At the r2SCAN meta-GGA level, orthorhombic ScRu₂Si [No. 63] shows an elastic constant (C44) of 85.2 GPa, an elastic constant (C55) of 102 GPa and an elastic constant (C66) of 109 GPa.
According to r2SCAN+U, Zn3Mn2O7 [Cmc21] has an elastic constant (C44) of 97.5 GPa, an elastic constant (C55) of 78.2 GPa and an elastic constant (C66) of 96.1 GPa.
At the r2SCAN+rVV10 level, monoclinic LiGaI₃ [No. 11] shows an elastic constant (C44) of 9.8 GPa, an elastic constant (C55) of 7.9 GPa, an elastic constant (C66) of 9.9 GPa, an elastic constant (C15) of -0.3 GPa, an elastic constant (C25) of 0.9 GPa and an elastic constant (C35) of 1.6 GPa.
At the r2SCAN meta-GGA level, monoclinic ZrMnZn₁₁ [No. 12] shows an elastic constant (C11) of 152 GPa, an elastic constant (C12) of 77.1 GPa, an elastic constant (C13) of 59.1 GPa, an elastic constant (C22) of 160 GPa, an elastic constant (C23) of 88.6 GPa and an elastic constant (C33) of 178 GPa.
At the r2SCAN meta-GGA level, monoclinic Tb(SO₄)F·H₂O [No. 14] shows an elastic constant (C11) of 105 GPa, an elastic constant (C12) of 27.8 GPa, an elastic constant (C13) of 49.9 GPa, an elastic constant (C22) of 130 GPa, an elastic constant (C23) of 33.1 GPa and an elastic constant (C33) of 109 GPa.
At the r2SCAN+rVV10 level, monoclinic Ba₂AgGaS₄ [No. 14] shows an elastic constant (C11) of 109 GPa, an elastic constant (C12) of 28.8 GPa, an elastic constant (C13) of 41.4 GPa, an elastic constant (C22) of 57.7 GPa, an elastic constant (C23) of 39.9 GPa and an elastic constant (C33) of 83.6 GPa.
At the r2SCAN meta-GGA level, monoclinic SrCaGaGeN [No. 11] shows an elastic constant (C11) of 126 GPa, an elastic constant (C12) of 29.7 GPa, an elastic constant (C13) of 34.1 GPa, an elastic constant (C22) of 150 GPa, an elastic constant (C23) of 20.8 GPa and an elastic constant (C33) of 87.3 GPa.
At the r2SCAN+rVV10 level, C12H15ClN2OS [P-1] shows an elastic constant (C11) of 17.3 GPa, an elastic constant (C12) of 5.8 GPa, an elastic constant (C13) of 9.6 GPa, an elastic constant (C22) of 19.2 GPa, an elastic constant (C23) of 9.7 GPa and an elastic constant (C33) of 28.1 GPa.